First-principles data

Crystal & Space group & Functional & Result \\
\hline
Ca2FeMoO6 & Fm-3m & mBEEF & unit cell volume 474.8 Å³; number of formula units Z 4; volume per atom 11.87 Å³ \\
monoclinic K$_2$Pb$_2$TeSe$_2$ & C2/c & DFT (PBEsol) & unit cell volume 1025 Å³; number of formula units Z 4; volume per atom 36.62 Å³ \\
orthorhombic scandium niobate & Cmmm & DFT (PBEsol) & unit cell volume 141.3 Å³; number of formula units Z 2 \\
monoclinic Mg$_2$AlGaAs$_2$O$_2$ & Pc & HSE06 hybrid DFT & unit cell volume 267.9 Å³; number of atoms in the cell 16; volume per atom 16.74 Å³ \\
B1 aluminum nitride & - & CHGNet 0.3.0+D3(BJ) (machine-learned potential) & unit cell volume 65.12 Å³; number of formula units Z 4 \\
cubic Ca$_3$GaO & Pm$\bar{3}$m & r2SCAN meta-GGA & volume of the unit cell (5 atoms) 108.7 Å³ \\
orthorhombic Cd$_2$ZnS$_3$ & Imm2 & Stillinger-Weber (force field) & conventional cell volume 276.2 Å³; number of atoms in the cell 12 \\
Pb4CuO4Br & C2/m & r2SCAN+rVV10 & unit cell volume (Z = 2) 419.4 Å³ \\